DFT results

When CaReO4 (Pbcn, No. 60) is calculated with r²SCAN, the hole effective mass along the c axis is 1.9 m_e and the effective mass of holes in the a direction is 3.9 m_e. When C15H15FN2O2 (P-1) is calculated with r2SCAN+rVV10, the hole effective mass at 10° from [110] is 9.1 m_e and the m*h (∥ [1−10]) is 17 m_e.